DFT results

Formula  Symmetry  Theory  Remark  Birefringence (extraordinary less ordinary index)
CuYCl4  I-4  r²SCAN  doubtful: two programs disagree under PBEsol  0.063
MgLu2SiO6  R-3  GGA-PBEsol  doubtful: two programs disagree under PBEsol  -0.036
Mg2TiGeO6  R3  GGA-PBEsol  -  -0.219